Calculated properties

At the r2SCAN+rVV10 level, Im-3m Li(111) on Pm-3m LaCd(111), fit 4 shows a W_sep of 1.48 J/m^2, a minimum atom–atom distance between film and substrate of 2.65 Å and a contact potential difference Φ(Li) − Φ(LaCd) of -0.676 eV.